Cs2RbZrCl6 in R-3m was studied in r2SCAN+rVV10, where its E_hull equals 65 meV per atom, its cohesive energy equals 3.87 eV atom⁻¹ and its ρ equals 3.15 g/cm3.
Within r2SCAN+U+rVV10, VRbCl5 in #44 is found to have an E_hull of 125 meV per atom and a ρ of 2.22 g/cm3.
Cu3Ag3P2S8 in #1 was studied in r2SCAN meta-GGA, where its E_hull equals 6 meV per atom, its cohesive energy equals 3.48 eV atom⁻¹ and its ρ equals 4.50 g/cm3.
Within r2SCAN+rVV10, OsLi2CsBr8 in #2 is found to have an E_hull of 49 meV per atom, a cohesive energy of 3.05 eV atom⁻¹, a ρ of 4.60 g/cm3 and a formation energy per atom including spin-orbit coupling of -1.010 eV atom⁻¹.
Within r2SCAN+rVV10, SiTe2 in I-42d is found to have an E_hull of 3 meV per atom, a cohesive energy of 3.35 eV atom⁻¹, a ρ of 4.73 g/cm3 and a formation energy per atom including spin-orbit coupling of -0.070 eV atom⁻¹. When SiTe2 (phase not stated) is measured, the density is 4.39 g/cm³.
CuTlCsCl6 in #5 was studied in r2SCAN+U+rVV10, where its E_hull equals 51 meV per atom, its ρ equals 3.59 g/cm3 and its formation energy per atom including spin-orbit coupling equals -1.134 eV atom⁻¹.
Within r2SCAN meta-GGA, Au2NaF7 in #15 is found to have an E_hull of 20 meV per atom, a cohesive energy of 3.00 eV atom⁻¹, a ρ of 5.92 g/cm3 and a formation energy per atom including spin-orbit coupling of -1.612 eV atom⁻¹.
EuCa2NaF8 in #139 was studied in r2SCAN meta-GGA, where its E_hull equals 0.0 meV per atom, its cohesive energy equals 5.17 eV atom⁻¹ and its ρ equals 4.16 g/cm3.